DFT-HSE06 predicts that the (110) face of weberite-type TaLa3O7 in Cmcm, orthorhombic (terminated by a half-occupied layer of O over 2 O and O, from the bulk band edges) has a surface ionization energy of 7.16 eV.

DFT-r2SCAN predicts that InCu2Pt3 in Cmmm, orthorhombic has a field gradient Vzz (In) of -7.32 ×10²¹ V/m², a field gradient's asymmetry (In) of 0.50, a quadrupole coupling size (In) of 137 MHz and a highest NQR line (In) of 22.3 MHz.

DFT (LDA) predicts that VHf2S4Te2 in C2/m, monoclinic has a spin polarisation near the Fermi level of 72.32 % and a largest spin moment on one atom of 1.340 μB.

PBEsol+D3(BJ) predicts that Ba2CaWO6 in Fm-3m has a lowest optical phonon at the zone centre (negative if imaginary) of -104.5 cm⁻¹, a mean electronic relative permittivity of 4.615, a long-wavelength refractive index (mean over directions) of 2.148 and a birefringence (extraordinary less ordinary index) of 0.000.

r²SCAN+rVV10 predicts that the (110) face of Ga2BaB2O7 in Cmcm, orthorhombic has a surface semilocal electron affinity of 2.05 eV and a surface semilocal ionisation energy of 6.91 eV.

DFT-r2SCAN gives PdCoZr2 in Amm2, orthorhombic a formation energy of -0.43 eV/atom.

As measured, ZnAl2S4 (spinel, Fd-3m) has a band gap of 3.42 eV. DFT-HSE06 predicts that zinc thioaluminate in P-42m, tetragonal has a computed band gap of 4.07 eV.

r²SCAN+rVV10 predicts that SiSeS in P21/c, monoclinic has a rms displacement along one axis at 0 K (Si) of 0.052 Å, a rms displacement along one axis at 0 K (Se) of 0.049 Å and a rms displacement along one axis at 0 K (S) of 0.059 Å.